At the rVV10 level, HfS2 (R-3m) shows a volume of the conventional unit cell (hexagonal axes) of 209.1 Å³ and a number of atoms in the cell of 9. At the rev-vdW-DF2 level, 2H beta-GaSe shows a volume of the conventional unit cell of 201.0 Å³, a number of atoms in the cell of 8 and a volume per atom of 25.12 Å³. According to r²SCAN, EuAlSiN3 (Cc) has a volume of the conventional unit cell of 290.9 Å³ and a number of formula units Z of 4. At the PBE+D3 level, MgZn2Se3 (Imm2) shows a volume of the conventional unit cell (12 atoms) of 286.0 Å³. At the N12 level, Mg2SSe (I-42d) shows a volume of the conventional unit cell of 378.7 Å³ and a number of atoms in the cell of 16. According to TM, the magnesium silicide Mg3Si2 (P4/mbm) has a volume of the conventional unit cell (10 atoms) of 185.0 Å³. According to GGA-PBEsol, the gallium aluminum oxide GaAl3O6 (Pm) has a volume of the conventional unit cell of 94.52 Å³ and a number of atoms in the cell of 10. At the CHGNet 0.3.0+D3(BJ) (machine-learned potential) level, AlBNP (P-6m2) shows a volume of the conventional unit cell (Z = 1) of 61.14 Å³. At the r²SCAN level, intermetallic Sc5Co2Ag (I4/mcm) shows a volume of the conventional unit cell of 611.2 Å³ and a number of formula units Z of 4. According to EAM (force field), intermetallic TiTaCu (P4/nmm) has a volume of the conventional unit cell (6 atoms) of 96.97 Å³. According to r²SCAN, K2Zn3SiAs4 (C222) has a volume of the conventional unit cell (20 atoms) of 466.6 Å³. At the GGA-PBEsol level, Cd2Zn3Te2O3 (P1) shows a volume of the conventional unit cell of 183.8 Å³ and a number of atoms in the cell of 10. According to r²SCAN, Tc2OsBe3 (P63/mmc) has a volume of the conventional unit cell of 131.9 Å³, a number of formula units Z of 2 and a volume per atom of 10.99 Å³. At the revTPSS level, intermetallic La2Ru3Al (R-3m) shows a volume of the conventional unit cell (hexagonal axes, Z = 3) of 335.7 Å³. According to r²SCAN, HfMoN2O2 (C2/m) has a volume of the conventional unit cell of 331.4 Å³ and a number of formula units Z of 4. According to GGA-PBEsol, ZrSi3C2Ge2 (P3m1) has a volume of the conventional unit cell of 117.7 Å³ and a number of formula units Z of 1. At the GGA-PBEsol level, the cobalt hafnium germanide Co6HfGe4 (P-6m2) shows a volume of the conventional unit cell of 137.3 Å³ and a number of atoms in the cell of 11. According to PET-OMat-S (machine-learned potential), intermetallic CuAuAg6In4 (Cm) has a volume of the conventional unit cell of 456.8 Å³ and a number of formula units Z of 2. At the r²SCAN level, the hafnium niobium carbide HfNb3C4 (Pm-3m) shows a volume of the conventional unit cell (Z = 1) of 92.24 Å³. At the GGA-PBEsol level, the manganese nickel phosphide MnNiP (P-62m) shows a volume of the conventional unit cell (Z = 3) of 98.50 Å³. According to r²SCAN, the zinc cadmium mercury sulfide ZnCd2HgS4 (P-42m) has a volume of the conventional unit cell of 191.5 Å³ and a number of formula units Z of 1. According to DFT-LDA, rock-salt LiBr (Fm-3m) has a volume of the conventional unit cell of 151.5 Å³, a number of atoms in the cell of 8 and a volume per atom of 18.93 Å³. At the PET-OMat-S (machine-learned potential) level, the zirconium titanium germanide ZrTiGe (I4/mmm) shows a volume of the conventional unit cell (Z = 4) of 217.9 Å³. At the optB88-vdW level, the iron silicide Fe3Si (Fm-3m) shows a volume of the conventional unit cell (Z = 4) of 175.4 Å³. According to SCAN0, the silver zinc tin telluride Ag2ZnSnTe4 (I-42m) has a volume of the conventional unit cell (Z = 2) of 504.5 Å³. According to r2SCAN+D4, FeB-type YPt has a volume of the conventional unit cell of 174.9 Å³, a number of formula units Z of 4 and a volume per atom of 21.86 Å³. At the r²SCAN level, Ba2MnTaO6 (Fm-3m) shows a volume of the conventional unit cell of 533.0 Å³ and a number of atoms in the cell of 40. At the r2SCAN+D4 level, Hg9Al2Ge4F24 (P-1) shows a volume of the conventional unit cell of 580.7 Å³, a number of atoms in the cell of 39 and a volume per atom of 14.89 Å³. According to r2SCAN+rVV10, Ca5YWO7F5 (P1) has a volume of the conventional unit cell of 256.7 Å³ and a number of atoms in the cell of 19. According to SevenNet-l3i5+D3(BJ) (machine-learned potential), the indium gallium aluminum antimonide InGa2AlSb4 (Ama2) has a volume of the conventional unit cell of 960.3 Å³ and a number of atoms in the cell of 32. At the PET-OMat-S (machine-learned potential) level, Rh2ZnB (Cmcm) shows a volume of the conventional unit cell of 194.7 Å³, a number of formula units Z of 4 and a volume per atom of 12.17 Å³. According to GGA-PBEsol, the zirconium vanadium nitride ZrVN2 (P4/mmm) has a volume of the conventional unit cell of 41.49 Å³, a number of formula units Z of 1 and a volume per atom of 10.37 Å³.